Simulation summary

compound  symmetry  method  result
Rb2Bi2(SeO3)3F2  Cm  r2SCAN  powder d$_{eff}$ 2.53 pm/V; maximum second-order NLO coefficient d for co-polarized fundamental and SH waves 4.47 pm/V; Miller's ratio 0.151 pm/V
Al2 In1 P3  Cc, no. 9  r2SCAN  powder d$_{eff}$ 23.8 pm/V; maximum second-order NLO coefficient d for co-polarized fundamental and SH waves 32.8 pm/V; Miller's ratio 0.069 pm/V
Cd1 Se2 Zn1  Cm, no. 8  r2SCAN  powder d$_{eff}$ 22.9 pm/V; maximum second-order NLO coefficient d for co-polarized fundamental and SH waves 34.4 pm/V; Miller's ratio 0.138 pm/V
Bi$_{2}$(CO$_{3}$)$_{3}$ (bismuth(III) carbonate)  I2$_{1}$3, no. 199  r2SCAN  powder d$_{eff}$ 1.44 pm/V; maximum second-order NLO coefficient d for co-polarized fundamental and SH waves 1.97 pm/V; index of refraction (n) 1.832; Miller's ratio 0.110 pm/V
As1 Ru1 Ta1  F-43m, no. 216  r2SCAN  powder d$_{eff}$ 28.1 pm/V; maximum second-order NLO coefficient d for co-polarized fundamental and SH waves 38.4 pm/V; index of refraction (n) 4.239; Miller's ratio 0.006 pm/V
Sc4Zr3O12  P1  r2SCAN  powder d$_{eff}$ 0.31 pm/V; maximum second-order NLO coefficient d for co-polarized fundamental and SH waves 0.45 pm/V; Miller's ratio 0.007 pm/V
S1 Te4 Zn5  Imm2, no. 44  r2SCAN  powder d$_{eff}$ 34.5 pm/V; maximum second-order NLO coefficient d for co-polarized fundamental and SH waves 51.4 pm/V; Miller's ratio 0.127 pm/V
La2TeO6  P212121  r2SCAN  powder d$_{eff}$ 0.14 pm/V; maximum second-order NLO coefficient d for co-polarized fundamental and SH waves 0.19 pm/V; Miller's ratio 0.006 pm/V